Ag₂CuTaTe₄ [P4̄2m, No. 111], hole transport
functional: HSE06+SOC
S (600 K, doping 1e+18 cm⁻³): 555 uV/K
S (600 K, doping 1e+19 cm⁻³): 360 uV/K
S (600 K, doping 1e+20 cm⁻³): 188 uV/K
S (600 K, doping 1e+21 cm⁻³): 70 uV/K

Y3CuO6 [P-1], holes
functional: r2SCAN+SOC
remark: The undoped crystal's own electrons and holes change the coefficient by 10 μV/K or more up to 10¹⁸ per cm³ at 900 K, and the second set's often at heavier doping and lower temperature too. Those values hang on the gap, and on giving electrons and holes the same relaxation time. r2SCAN usually makes a gap too narrow. HSE06 gives these bands a gap of 2.26 eV
S (600 K, doping 1e+18 cm⁻³): 753 uV/K
S (600 K, doping 1e+19 cm⁻³): 554 uV/K
S (600 K, doping 1e+20 cm⁻³): 356 uV/K
S (600 K, doping 1e+21 cm⁻³): 160 uV/K

2-MnP<sub>4</sub>, conduction-band electrons
functional: HSE06+SOC
S (600 K, doping 1e+18 cm⁻³): -637 uV/K
S (600 K, doping 1e+19 cm⁻³): -440 uV/K
S (600 K, doping 1e+20 cm⁻³): -259 uV/K
S (600 K, doping 1e+21 cm⁻³): -141 uV/K

rutile-type ZnF<sub>2</sub>, holes in the valence band
functional: HSE06+SOC
S (600 K, doping 1e+18 cm⁻³): 884 uV/K
S (600 K, doping 1e+19 cm⁻³): 686 uV/K
S (600 K, doping 1e+20 cm⁻³): 487 uV/K
S (600 K, doping 1e+21 cm⁻³): 289 uV/K

margarite (CaAl<sub>4</sub>Si<sub>2</sub>O<sub>10</sub>(OH)<sub>2</sub>), holes in the valence band
functional: HSE06+SOC
remark: The holes are so heavy that they may hop rather than move in bands, which the calculation assumes
S (600 K, doping 1e+18 cm⁻³): 813 uV/K
S (600 K, doping 1e+19 cm⁻³): 615 uV/K
S (600 K, doping 1e+20 cm⁻³): 416 uV/K
S (600 K, doping 1e+21 cm⁻³): 215 uV/K

GaV<sub>3</sub>O<sub>9</sub> [C2/c], holes in the valence band
functional: HSE06+SOC
remark: The holes are so heavy that they may hop rather than move in bands, which the calculation assumes
S (600 K, doping 1e+18 cm⁻³): 794 uV/K
S (600 K, doping 1e+19 cm⁻³): 596 uV/K
S (600 K, doping 1e+20 cm⁻³): 397 uV/K
S (600 K, doping 1e+21 cm⁻³): 197 uV/K

Sc2O2S [P63/mmc], holes
functional: HSE06+SOC
S (600 K, doping 1e+18 cm⁻³): 672 uV/K
S (600 K, doping 1e+19 cm⁻³): 474 uV/K
S (600 K, doping 1e+20 cm⁻³): 281 uV/K
S (600 K, doping 1e+21 cm⁻³): 105 uV/K

Ni<sub>3</sub>Ga<sub>7</sub> [Im-3m], holes in the valence band
functional: HSE06+SOC
S (600 K, doping 1e+18 cm⁻³): -2 uV/K
S (600 K, doping 1e+19 cm⁻³): -2 uV/K
S (600 K, doping 1e+20 cm⁻³): -2 uV/K
S (600 K, doping 1e+21 cm⁻³): -4 uV/K

BiGa3(BO3)4 [R32], holes
functional: HSE06+SOC
S (600 K, doping 1e+18 cm⁻³): 714 uV/K
S (600 K, doping 1e+19 cm⁻³): 516 uV/K
S (600 K, doping 1e+20 cm⁻³): 320 uV/K
S (600 K, doping 1e+21 cm⁻³): 138 uV/K

C4H7ClN2Na2O4S [Imma], holes
functional: HSE06+SOC
S (600 K, doping 1e+18 cm⁻³): 704 uV/K
S (600 K, doping 1e+19 cm⁻³): 506 uV/K
S (600 K, doping 1e+20 cm⁻³): 307 uV/K
S (600 K, doping 1e+21 cm⁻³): 106 uV/K

SrCu<sub>2</sub>O<sub>4</sub> [I4<sub>1</sub>/a], conduction-band electrons
functional: HSE06+SOC
S (600 K, doping 1e+18 cm⁻³): -729 uV/K
S (600 K, doping 1e+19 cm⁻³): -531 uV/K
S (600 K, doping 1e+20 cm⁻³): -334 uV/K
S (600 K, doping 1e+21 cm⁻³): -148 uV/K

BiInSe2 [R3m], electrons
functional: r2SCAN+SOC
remark: The undoped crystal's own electrons and holes change the coefficient by 10 μV/K or more up to 10¹⁸ per cm³ at 300 K, up to 10¹⁹ at 600 K and up to 10²⁰ at 900 K, and the second set's often at heavier doping and lower temperature too. Those values, of which some even have their sign reversed, hang on the gap, and on giving electrons and holes the same relaxation time. r2SCAN usually makes a gap too narrow. HSE06 gives these bands a gap of 0.20 eV
S (600 K, doping 1e+18 cm⁻³): -25 uV/K
S (600 K, doping 1e+19 cm⁻³): -226 uV/K
S (600 K, doping 1e+20 cm⁻³): -161 uV/K
S (600 K, doping 1e+21 cm⁻³): -72 uV/K

CdBeTe2 [Pmn21], electrons
functional: HSE06+SOC
S (600 K, doping 1e+18 cm⁻³): -505 uV/K
S (600 K, doping 1e+19 cm⁻³): -311 uV/K
S (600 K, doping 1e+20 cm⁻³): -148 uV/K
S (600 K, doping 1e+21 cm⁻³): -80 uV/K

SrY<sub>2</sub>Si<sub>3</sub>O<sub>10</sub> [P-1], holes in the valence band
functional: r2SCAN+SOC
remark: The holes are so heavy that they may hop rather than move in bands, which the calculation assumes
S (600 K, doping 1e+18 cm⁻³): 779 uV/K
S (600 K, doping 1e+19 cm⁻³): 580 uV/K
S (600 K, doping 1e+20 cm⁻³): 382 uV/K
S (600 K, doping 1e+21 cm⁻³): 186 uV/K

SrBi<sub>2</sub>B<sub>4</sub>O<sub>10</sub> [P-1], conduction-band electrons
functional: r2SCAN+SOC
remark: The electrons are so heavy that they may hop rather than move in bands, which the calculation assumes
S (600 K, doping 1e+18 cm⁻³): -724 uV/K
S (600 K, doping 1e+19 cm⁻³): -526 uV/K
S (600 K, doping 1e+20 cm⁻³): -327 uV/K
S (600 K, doping 1e+21 cm⁻³): -120 uV/K

Rb<sub>2</sub>Si<sub>4</sub>O<sub>9</sub> [P6<sub>3</sub>/m], conduction-band electrons
functional: HSE06+SOC
S (600 K, doping 1e+18 cm⁻³): -476 uV/K
S (600 K, doping 1e+19 cm⁻³): -280 uV/K
S (600 K, doping 1e+20 cm⁻³): -110 uV/K

Sr<sub>4</sub>N<sub>2</sub>S [Cmcm], conduction-band electrons
functional: HSE06+SOC
S (600 K, doping 1e+18 cm⁻³): -436 uV/K
S (600 K, doping 1e+19 cm⁻³): -244 uV/K
S (600 K, doping 1e+20 cm⁻³): -93 uV/K

C<sub>4</sub>H<sub>6</sub>ClLiN<sub>2</sub> [Pca2<sub>1</sub>], conduction-band electrons
functional: r2SCAN+SOC
remark: The electrons are so heavy that they may hop rather than move in bands, which the calculation assumes
S (600 K, doping 1e+18 cm⁻³): -734 uV/K
S (600 K, doping 1e+19 cm⁻³): -536 uV/K
S (600 K, doping 1e+20 cm⁻³): -339 uV/K
S (600 K, doping 1e+21 cm⁻³): -153 uV/K

LiMgPO4 [Pnma], electrons
functional: r2SCAN+SOC
S (600 K, doping 1e+18 cm⁻³): -498 uV/K
S (600 K, doping 1e+19 cm⁻³): -302 uV/K
S (600 K, doping 1e+20 cm⁻³): -127 uV/K

BaSe2F10 [C2/c], holes
functional: r2SCAN+SOC
S (600 K, doping 1e+18 cm⁻³): 799 uV/K
S (600 K, doping 1e+19 cm⁻³): 601 uV/K
S (600 K, doping 1e+20 cm⁻³): 402 uV/K
S (600 K, doping 1e+21 cm⁻³): 201 uV/K

La<sub>3</sub>WO<sub>6</sub>(BO<sub>3</sub>) [P6<sub>3</sub>], conduction-band electrons
functional: r2SCAN+SOC
remark: The electrons are so heavy that they may hop rather than move in bands, which the calculation assumes
S (600 K, doping 1e+18 cm⁻³): -736 uV/K
S (600 K, doping 1e+19 cm⁻³): -538 uV/K
S (600 K, doping 1e+20 cm⁻³): -340 uV/K
S (600 K, doping 1e+21 cm⁻³): -142 uV/K

paratellurite (TeO<sub>2</sub>), conduction-band electrons
functional: r2SCAN+SOC
S (600 K, doping 1e+18 cm⁻³): -738 uV/K
S (600 K, doping 1e+19 cm⁻³): -539 uV/K
S (600 K, doping 1e+20 cm⁻³): -342 uV/K
S (600 K, doping 1e+21 cm⁻³): -153 uV/K

SrCaS2 [R-3m], electrons
functional: HSE06+SOC
S (600 K, doping 1e+18 cm⁻³): -584 uV/K
S (600 K, doping 1e+19 cm⁻³): -386 uV/K
S (600 K, doping 1e+20 cm⁻³): -198 uV/K
S (600 K, doping 1e+21 cm⁻³): -61 uV/K

In<sub>3</sub>SbS<sub>6</sub> [P2<sub>1</sub>/m], conduction-band electrons
functional: HSE06+SOC
S (600 K, doping 1e+18 cm⁻³): -623 uV/K
S (600 K, doping 1e+19 cm⁻³): -425 uV/K
S (600 K, doping 1e+20 cm⁻³): -232 uV/K
S (600 K, doping 1e+21 cm⁻³): -87 uV/K